Computed values

r²SCAN run on Ca₆ZrS₈ [Fm-3m] finished: unit cell volume = 1446 Å³, number of atoms in the cell = 60
r²SCAN run on Ti2Ni-type Hf₂Co finished: unit cell volume (Z = 32) = 1712 Å³
r²SCAN+rVV10 run on TaTe₂Br₆ [P-1] finished: unit cell volume (Z = 2) = 586.1 Å³
r²SCAN run on CaYCu₂Ge₂ [P-3m1] (remark: doubtful: it relaxed to a cell whose proportions differ from the given one's by over 8%) finished: unit cell volume (Z = 1) = 119.7 Å³
PBEsol run on Ru2HfGe2 [I4/mmm] finished: unit cell volume (Z = 2) = 162.0 Å³, volume per atom = 16.20 Å³
PET-OMat-S (machine-learned potential) run on awaruite (FeNi₃) finished: unit cell volume (4 atoms) = 44.03 Å³
PBEsol run on KRbO [P4/nmm] finished: unit cell volume (Z = 2) = 140.5 Å³
BEEF-vdW run on La₄CuAl [P4/mmm] finished: unit cell volume (Z = 1) = 179.9 Å³, volume per atom = 29.98 Å³
PET-MAD-S 1.6 (machine-learned potential) run on TaP (tantalum phosphide) [P6₃mc] (remark: doubtful: it relaxed to a cell whose proportions differ from the given one's by over 8%) finished: unit cell volume (Z = 2) = 74.84 Å³
r²SCAN run on Zn₅Ga₁₆Sn₃As₂₄ [P2] finished: unit cell volume (48 atoms) = 1118 Å³
r²SCAN run on GaAl₂RhO₆ [R-3] finished: unit cell volume (hexagonal axes) = 559.2 Å³, number of atoms in the cell = 60
PBEsol run on NaLiTlPO₄ [I-4] finished: unit cell volume (Z = 2) = 209.8 Å³
WC run on A15 Ti₃Ir finished: unit cell volume = 122.3 Å³, number of atoms in the cell = 8
MACE-MPA-0 (machine-learned potential) run on Cu₂CdSnO₄ [P312] finished: unit cell volume = 349.3 Å³, number of formula units Z = 3
r²SCAN run on Co₅Al₄Si₆ [R-3m] finished: unit cell volume (hexagonal axes) = 599.0 Å³, number of atoms in the cell = 45
r²SCAN run on Tb₃Sb₅O₁₂ [I-43m] finished: unit cell volume = 1264 Å³, number of atoms in the cell = 80, volume per atom = 15.80 Å³